Simulation summary

Within r2SCAN+rVV10, C16H14N4NiO6S4 (No. 2) is found to have an EFG Vzz (Ni) of -12.9 ×10²¹ V/m², an EFG asymmetry parameter η at the Ni site of 0.07, an abs(CQ) for Ni of 50.5 MHz and a highest nuclear quadrupole resonance frequency of nickel of 25.3 MHz.

Within r2SCAN+rVV10, KErS2 (No. 166) is found to have an EFG Vzz (K) of -2.03 ×10²¹ V/m², an EFG asymmetry parameter η at the K site of 0.00, an abs(CQ) for K of 2.95 MHz, a highest nuclear quadrupole resonance frequency of potassium of 1.48 MHz, an EFG Vzz (S) of -0.107 ×10²¹ V/m² and an EFG asymmetry parameter η at the S site of 0.00.

Ti6CN3 (P21/m) was studied in DFT (r2SCAN), where its EFG Vzz (C) equals 1.31 ×10²¹ V/m² and its EFG asymmetry parameter η at the C site equals 0.94.

Cu2NiSn3S8 (No. 166) was studied in DFT (r2SCAN), where its EFG Vzz (Cu) equals 0.50 ×10²¹ V/m², its EFG asymmetry parameter η at the Cu site equals 0.24, its abs(CQ) for Cu equals 2.65 MHz, its highest nuclear quadrupole resonance frequency of copper equals 1.34 MHz, its EFG Vzz (Ni) equals -0.20 ×10²¹ V/m² and its EFG asymmetry parameter η at the Ni site equals 0.13.

Within DFT (r2SCAN), EuOs4B4 (No. 86) is found to have an EFG Vzz (Eu) of 12.9 ×10²¹ V/m², an EFG asymmetry parameter η at the Eu site of 0.00, an abs(CQ) for Eu of 282 MHz, a highest nuclear quadrupole resonance frequency of europium of 84.6 MHz and an EFG Vzz (B) of 1.49 ×10²¹ V/m².

Sr6As2PN (No. 14) was studied in r2SCAN+rVV10, where its EFG Vzz (As) equals -3.64 ×10²¹ V/m², its EFG asymmetry parameter η at the As site equals 0.28, its abs(CQ) for As equals 27.4 MHz, its highest nuclear quadrupole resonance frequency of arsenic equals 13.9 MHz, its EFG Vzz (P) equals 2.25 ×10²¹ V/m² and its EFG asymmetry parameter η at the P site equals 0.68.

AgTaF6 (C2/m) was studied in DFT (r2SCAN), where its EFG Vzz (Ag) equals 6.09 ×10²¹ V/m², its EFG asymmetry parameter η at the Ag site equals 0.24, its EFG Vzz (Ta) equals -3.41 ×10²¹ V/m², its EFG asymmetry parameter η at the Ta site equals 0.09, its abs(CQ) for Ta equals 261 MHz and its highest nuclear quadrupole resonance frequency of tantalum equals 55.9 MHz.

Within DFT (r2SCAN), CaNbRh2 (P4/mmm) is found to have an EFG Vzz (Ca) of -3.86 ×10²¹ V/m², an EFG asymmetry parameter η at the Ca site of 0.00, an abs(CQ) for Ca of 3.81 MHz, a highest nuclear quadrupole resonance frequency of calcium of 0.817 MHz, an EFG Vzz (Nb) of 1.67 ×10²¹ V/m² and an EFG asymmetry parameter η at the Nb site of 0.00.